Calculated properties

We ran DFT (r2SCAN) on Ba3Ga2Al2 [Immm] and found that its Al quadrupolar coupling constant CQ (absolute value) is 5.67 MHz and its frequency of the uppermost Al NQR line is 1.69 MHz.